Computed values

| Formula | Symmetry | Functional | Result |
|---|---|---|---|
| TaBiPb2O6 | P4/mmm | DFT-r2SCAN | volume of the unit cell (Z = 1) 152.5 Å³; volume per atom 15.25 Å³ |
| IrNdBr | R-3m | rev-vdW-DF2 | volume of the unit cell (hexagonal axes) 505.1 Å³; number of atoms in the cell 18; volume per atom 28.06 Å³ |